Crystal	Symmetry	Case	Functional	Remark	Result	lab value
Pd0.75V0.25F3	C2/c, #15	randomly substituted solid solution	r²SCAN+U	-	avg. NN spacing (V–F) 1.88 angstrom; avg. NN spacing (Pd–F) 2.06 angstrom	-
cubic BAs	F-43m	-	AM05	-	C33 278 GPa; C44 151 GPa; C66 151 GPa	C44 149 GPa (cubic, single crystal, 298 K)
Cs3Mg2Cl7	I4/mmm, #139	temperature: 300 K	r²SCAN+rVV10	-	median phonon MFP for thermal transport 8.3 nm; median heat-carrier speed 2.0 km/s; median relaxation time τ of the heat carriers 4.4 ps	-
LaPTe	Pnma	-	r²SCAN+rVV10	-	me* along a 0.50 m_0; electron effective mass along [010] 0.73 m_0; electron effective mass along the c axis 16 m_0	-
SrCuNb2O6F	I-4m2, #119	-	r2SCAN	-	occupation n_2p per F atom 5.7; DOS-weighted average of E − E_VBM over occupied F 2p states -6.12 eV	-
Ba2Hg3Pd7O14	C2/m, #12	-	r2SCAN	-	reflectivity (450 nm) 32 %; reflectivity (550 nm) 32 %; reflectivity (633 nm) 34 %; reflectivity (650 nm) 34 %	-
KMgCoCl5	C2/c, #15	-	r²SCAN+U+rVV10	-	electron effective mass along the c axis 36 m_0	-
MgTiTa	P4/nmm, #129	-	r2SCAN	-	real part ε1 of the complex permittivity for 633 nm light -12; imaginary part of the dielectric function at 633 nm 18	-
Pt8GaSi2	C2/m, #12	-	r2SCAN	-	interband part of Im ε(ω) at a photon energy of 0.5 eV 91; interband part of Im ε(ω) at a photon energy of 0.75 eV 36; interband part of Im ε(ω) at a photon energy of 1 eV 22; interband part of Im ε(ω) at a photon energy of 1.25 eV 17; interband part of Im ε(ω) at a photon energy of 1.5 eV 19; interband part of Im ε(ω) at a photon energy of 2 eV 21	-
Pd8Cu2Sn	C2/m, #12	-	r2SCAN	metallic, and in good metals electrons carry most of the heat	ratio of bulk modulus to shear modulus 3.50; speed of longitudinal sound waves 4.62 km/s; transverse acoustic velocity 2.10 km/s; average sound speed v_avg 2.37 km/s; Debye characteristic temperature 288 K; minimum lattice thermal conductivity κ_min 0.82 W m⁻¹ K⁻¹	-
Pt2AgAu3	Cmcm, #63	-	r²SCAN+D4	-	formation energy per atom 0.06 eV atom⁻¹	-
ordered Mg0.5Hg0.5Se	Pna2_1, #33	-	r²SCAN+rVV10	-	ratio of bulk modulus to shear modulus 3.61; speed of longitudinal sound waves 3.48 km/s; transverse acoustic velocity 1.57 km/s; average sound speed v_avg 1.77 km/s; Debye characteristic temperature 174 K; minimum lattice thermal conductivity κ_min 0.40 W m⁻¹ K⁻¹	-